Formula & Space group & Method & Result \\
\hline
monoclinic AuSc₄Se₃ & #13 & DFT-r2SCAN & N(EF) including spin-orbit coupling 0.54 per eV per atom \\
tetragonal Ni₅AuGa₄ & #123 & DFT-r2SCAN & N(EF) including spin-orbit coupling 0.46 per eV per atom \\
orthorhombic CaBePu₂N₄ & #63 & DFT-r2SCAN & N(EF) including spin-orbit coupling 0.16 per eV per atom \\
tetragonal PuIn & #123 & DFT-r2SCAN & N(EF) including spin-orbit coupling 1.01 per eV per atom \\
tetragonal HfPd₁₄Cu & #123 & DFT-r2SCAN & N(EF) including spin-orbit coupling 1.01 per eV per atom \\
tetragonal ThNi₂Sn₂ & #129 & DFT-r2SCAN & N(EF) including spin-orbit coupling 0.45 per eV per atom \\
tetragonal Hf₄AlSi & #97 & DFT-r2SCAN & N(EF) including spin-orbit coupling 0.62 per eV per atom; spin-orbit-corrected cohesive energy E_coh 5.95 eV per atom \\
trigonal Au₄Ga₃Sn₃ & #156 & DFT-r2SCAN & N(EF) including spin-orbit coupling 0.33 per eV per atom \\
tetragonal CuAuIn₂Te₄ & #82 & r2SCAN+rVV10 & N(EF) including spin-orbit coupling 0.007 per eV per atom \\
cubic CaYPdAu & #216 & DFT-r2SCAN & N(EF) including spin-orbit coupling 0.50 per eV per atom \\
monoclinic Ta₂NbPd₈ & #12 & DFT-r2SCAN & N(EF) including spin-orbit coupling 0.57 per eV per atom \\
IrAlSi & Amm2 & DFT-r2SCAN & N(EF) including spin-orbit coupling 0.27 per eV per atom; spin-orbit-corrected cohesive energy E_coh 5.52 eV per atom \\